DFT results

crystal & symmetry & theory & result \\
\hline
PtRh5 & Cmmm, #65 & r2SCAN & C11 434 GPa; C12 204 GPa; C13 205 GPa; C22 431 GPa; C23 205 GPa; C33 434 GPa \\
SrCaAl2Si2N6 & P1 & r2SCAN & C44 102 GPa; C55 97.2 GPa; C66 99.2 GPa; C14 21.5 GPa; C15 3.3 GPa; C16 2.0 GPa \\
InSbP4O14 & Pna21, #33 & r2SCAN & C44 44.7 GPa; C55 45.8 GPa; C66 40.3 GPa \\
2H-niobium(IV) sulfide & P63/mmc, #194 & r²SCAN+rVV10 & C11 193 GPa; C12 62.8 GPa; C13 8.4 GPa; C33 45.2 GPa; C44 13.8 GPa \\
CeTlSe2 & R-3m, #166 & r²SCAN+rVV10 & C11 73.0 GPa; C12 23.1 GPa; C13 30.0 GPa; C33 61.5 GPa; C44 26.6 GPa; C14 11.3 GPa \\
Sn7TiO16 & Immm, #71 & r2SCAN & C11 429 GPa; C12 11.1 GPa; C13 154 GPa; C22 423 GPa; C23 153 GPa; C33 440 GPa \\
YAsP4 & P21/m, #11 & r2SCAN & C46 -4.6 GPa \\
CaTeO3 (calcium tellurite) & Pca21, #29 & r²SCAN+rVV10 & C11 52.1 GPa; C12 22.0 GPa; C13 24.8 GPa; C22 94.5 GPa; C23 10.4 GPa; C33 33.7 GPa \\
full-Heusler AlTaFe2 & Fm-3m, #225 & r2SCAN & C11 451 GPa; C12 133 GPa; C44 164 GPa \\
MnVNb & Amm2, #38 & r2SCAN & C11 243 GPa; C12 92.6 GPa; C13 103 GPa; C22 280 GPa; C23 90.0 GPa; C33 263 GPa \\
Fe5Ta4Ti & P4/mmm, #123 & r2SCAN & C11 323 GPa; C12 124 GPa; C13 125 GPa; C33 322 GPa; C44 78.9 GPa; C66 80.3 GPa \\
BaAg2InGe & Imm2 & r2SCAN & C44 27.2 GPa; C55 29.2 GPa; C66 14.9 GPa \\
α-caesium tetraiodocadmate & - & r²SCAN+rVV10 & C44 4.8 GPa; C55 6.2 GPa; C66 1.6 GPa; C15 4.5 GPa; C25 -0.6 GPa; C35 -2.9 GPa \\
In3ZnBa4 & P4/mmm, #123 & r2SCAN & C11 35.6 GPa; C12 17.8 GPa; C13 18.4 GPa; C33 36.6 GPa; C44 21.4 GPa; C66 21.7 GPa \\
antiperovskite InCo3N & - & r2SCAN & C11 365 GPa; C12 140 GPa; C44 101 GPa \\
Ga7ScN8 & Cm, #8 & r2SCAN & C46 2.1 GPa \\
alpha-Hg3S2Cl2 & I213 & r²SCAN+rVV10 & C11 31.2 GPa; C12 30.3 GPa; C44 11.2 GPa \\
Ba2Cu(AsO4)2 & C2/m & r2SCAN & C44 10.0 GPa; C55 22.1 GPa; C66 15.6 GPa; C15 2.7 GPa; C25 4.0 GPa; C35 -3.9 GPa \\
Pd3PtAu4 & I4/mmm & r2SCAN & C11 213 GPa; C12 157 GPa; C13 164 GPa; C33 211 GPa; C44 62.7 GPa; C66 53.0 GPa \\
NiTeO3 (nickel(II) tellurite) & Pnma, #62 & r²SCAN+U & C11 206 GPa; C12 66.4 GPa; C13 74.3 GPa; C22 171 GPa; C23 84.6 GPa; C33 203 GPa \\
MnSr5S6 & C2/m, #12 & r²SCAN+rVV10 & C46 7.7 GPa \\
Pd6HfSb & P4/mmm, #123 & r2SCAN & C11 262 GPa; C12 114 GPa; C13 144 GPa; C33 248 GPa; C44 84.1 GPa; C66 42.2 GPa \\
CrSnTaO6 & P-31c & r²SCAN+U & C11 379 GPa; C12 164 GPa; C13 130 GPa; C33 241 GPa; C44 122 GPa; C15 -2.9 GPa \\
VPd4Au3 & I4/mmm & r2SCAN & C11 210 GPa; C12 138 GPa; C13 150 GPa; C33 215 GPa; C44 70.3 GPa; C66 64.0 GPa \\
InTa3C & Cmcm, #63 & r2SCAN & C11 346 GPa; C12 125 GPa; C13 183 GPa; C22 310 GPa; C23 124 GPa; C33 248 GPa \\
orthorhombic chromous iodide & - & r²SCAN+U+rVV10 & C11 72.4 GPa; C12 10.6 GPa; C13 8.0 GPa; C22 28.4 GPa; C23 7.1 GPa; C33 23.1 GPa \\
GaInIrCa & C2/m, #12 & r2SCAN & C11 92.5 GPa; C12 48.9 GPa; C13 42.2 GPa; C22 104 GPa; C23 88.6 GPa; C33 102 GPa \\
Ba3GaAlGe2 & Imm2 & r2SCAN & C44 21.6 GPa; C55 13.8 GPa; C66 33.4 GPa \\
OsCa3LiO6 & R-3c, #167 & r2SCAN & C11 191 GPa; C12 87.8 GPa; C13 57.8 GPa; C33 219 GPa; C44 65.6 GPa; C14 1.8 GPa \\
AuSiTe & C2/m, #12 & r²SCAN+rVV10 & C11 120 GPa; C12 34.0 GPa; C13 36.2 GPa; C22 82.1 GPa; C23 6.8 GPa; C33 40.1 GPa \\
Ag3SF2 & Immm & r2SCAN & C44 3.9 GPa; C55 10.2 GPa; C66 4.7 GPa \\
IrYAs & P-62m, #189 & r2SCAN & C11 236 GPa; C12 117 GPa; C13 104 GPa; C33 264 GPa; C44 64.0 GPa \\